DFT (PBE) gives rock-salt RbCl (at 2 gigapascals) a constant-pressure heat capacity (Cp) at 300 K of 50.16 J/(mol K) and an entropy S at T = 298.15 K of 90.34 J/(mol K). In the lab, RbCl (B1, Fm-3m) at ambient pressure shows a standard entropy of 95.9 J/(mol K) (298.15 K). In the lab, RbCl (Fm-3m) at ambient pressure shows a heat capacity of 52.41 J/(mol K) (298 K). DFT (PBEsol) gives MgZnSe2 in P3m1 a constant-pressure heat capacity (Cp) at 300 K of 93.52 J/(mol K), an entropy S at T = 298.15 K of 141.12 J/(mol K) and an isotropically averaged refractive index n(λ → ∞) of 2.445. DFT (PBEsol) gives KCl (at 8 gigapascals) a constant-pressure heat capacity (Cp) at 300 K of 47.50 J/(mol K) and an entropy S at T = 298.15 K of 67.62 J/(mol K). Measurements on KCl (Fm-3m) at ambient pressure find a standard entropy of 82.57 J/(mol K) (298.15 K). Measurements on KCl (sylvite, Fm-3m) at ambient pressure find a heat capacity of 51 J/(mol K) (298 K).